With HSE06+BSE, we obtain for SrPtSO6 (P312) an optical gap (lowest bright exciton) of 2.975 eV.
Calculations on NaPtO6I (P312) with G0W0+BSE yield an optical gap (lowest bright exciton) of 3.082 eV.